- magnesium phosphide Mg3P2 in R-3c: r2SCAN+SOC r2SCAN gap with the coupling 1.67 eV; vs experimental value: Mg3P2 (Ia-3): band gap = 1.6 eV (approximate value)
- Li4Cr3Nb2V3O16 in Cm: r2SCAN+U energy above hull 6 meV/atom, density 4.50 g/cm³
- Mn-Co-Ga compound MnCoGa in P-3m1, double counting: fixed, kelvin: 600: r2SCAN+DMFT at 600 K with a fixed double counting magnetic ions' share of the states at the poorer edge of the gap by DMFT, taken as 0 if there is no gap or a wide band sets it 0.00 %
- barium bismuth iridium oxide Ba2BiIrO6 in P-1, (110) slab, O termination above 2 Ba, from the bulk band edges: DFT-r2SCAN surface electron affinity 2.15 eV
- lead bismuth oxide PbBi6O12 in P-1: DFT-r2SCAN density 9.21 g/cm³, energy above competing phases 25 meV/atom, cohesive energy 3.83 eV/atom
- francium thallium fluoride Fr2TlF3 in Cmcm: r2SCAN shifted to the HSE06 gap onset of direct absorption at 1 per μm 3.65 eV, calculated onset above band gap 0.08 eV, onset of direct absorption at 10 per μm 4.52 eV, direct absorption at 589 nm 0.00 per μm, efficiency of an ideal solar cell 0.5 μm thick by direct absorption 0.7 %
- CaSn4Te5 in Immm: r2SCAN+rVV10 mean on site force constant (Ca) 60 N/m, mean on site force constant (Sn) 41 N/m, mean on site force constant (Te) 58 N/m
- Ir-Ga compound IrGa2 in Fm-3m: N12-SX density of states within about 0.2 eV of the Fermi level 0.352 states/eV per atom, mean Fermi velocity 10.86 10⁵ m/s